DFT results

formula  space group  functional  result
YZrIn  I4mm  DFT (PBEsol)  ⟨ρλ⟩ (orientational average) 15.43 10⁻¹⁶ Ω m²; bulk resistivity × MFP, basal plane 12.82 10⁻¹⁶ Ω m²; ρ0λ along c 26.01 10⁻¹⁶ Ω m²; Poisson's ratio (Hill) 0.297; longitudinal sound velocity vl (polycrystalline) 4.299 km s⁻¹; transverse wave speed cT in a polycrystalline solid 2.311 km s⁻¹
La2GaTe  P4/mmm  DFT (PBEsol)  ⟨ρλ⟩ (orientational average) 20.45 10⁻¹⁶ Ω m²; bulk resistivity × MFP, basal plane 22.17 10⁻¹⁶ Ω m²; ρ0λ along c 17.70 10⁻¹⁶ Ω m²; Poisson's ratio (Hill) 0.362